Calculated properties

| Crystal | Space group | Case | Method | Remark | Result |
|---|---|---|---|---|---|
| Rb2KEuI6 | C2/m | - | r²SCAN+rVV10 | - | magnetic polarization J 0.15 T; degree of spin polarisation at the Fermi energy 99 % |
| orthorhombic Sr2Ag4In5 | Fmmm, orthorhombic | - | DFT-r2SCAN | - | 4d-projected electron count per Ag site in the occupied bands 9.8; centre of gravity of the occupied Ag 4d states with respect to the Fermi energy -5.18 eV; 5s-projected electron count per In site in the occupied bands 1.3; centre of gravity of the occupied In 5s states with respect to the Fermi energy -5.72 eV; 5p-projected electron count per In site in the occupied bands 2.5; centre of gravity of the occupied In 5p states with respect to the Fermi energy -2.72 eV |
| rhombohedral Li6OsO6 | R-3, rhombohedral | - | DFT-r2SCAN | - | closest Li–O contact distance 1.93 angstrom; closest Os–O contact distance 1.93 angstrom |
| ThTi2O6 | C2/c | (31-1) surface, ending in 2 O over O, from the bulk band edges | DFT-r2SCAN | - | surface IP 7.11 eV |
| cubic TiIrRhCu | F-43m, cubic | - | r²SCAN+SOC | - | ΔH_f -0.54 eV atom⁻¹ |
| monoclinic CsCaAsS4 | P2_1/m, monoclinic | - | r²SCAN+rVV10 | - | mean Bader charge on cesium atoms 0.84 e; mean Bader charge on calcium atoms 1.55 e; mean Bader charge on arsenic atoms 1.19 e; mean Bader charge on sulfur atoms -0.90 e |
| tetragonal B2CS | I-42d, tetragonal | Vac_C, in the growth that favours it most | r²SCAN with HSE06 band edges | further charges may be stable | formation energy (charge +2, Fermi level at VBM) 2.98 eV; formation energy (charge +1, Fermi level at VBM) 4.13 eV; formation energy (charge 0, Fermi level at VBM) 5.05 eV; formation energy (charge -1, Fermi level at VBM) 6.90 eV; formation energy (charge -2, Fermi level at VBM) 9.12 eV |
| tetragonal Ga3AlN4 | I-42m, tetragonal | -1.5% uniaxial strain along [001] | DFT-r2SCAN | - | strain-induced change in total energy 1.467 meV atom⁻¹; uniaxial normal stress (compression negative) -2.593 GPa |
| triclinic C3H9ClN4O7 | P-1, triclinic | - | r²SCAN+rVV10 | - | single-crystal elastic constant C24 2.5 GPa; single-crystal elastic constant C25 -2.0 GPa; single-crystal elastic constant C26 -3.7 GPa; single-crystal elastic constant C34 -0.3 GPa; single-crystal elastic constant C35 0.7 GPa; single-crystal elastic constant C36 0.9 GPa |
| YCoZn11 | C2/m | - | DFT-r2SCAN | - | worst-axis ρ_0λ 38.2 ×10⁻¹⁶ Ω m² |
| SiGeO4 | P21/c | on the lattice of TiGeO4 | DFT-r2SCAN | - | directional harmonic mean hole mass ⟨1/m_h*⟩⁻¹ 1.448 m₀ |
| tetragonal Ni5InP | P4/mmm, tetragonal | (101) face, terminated by a half layer of Ni over Ni and Ni | DFT-r2SCAN | - | E_vac − E_F 4.30 eV |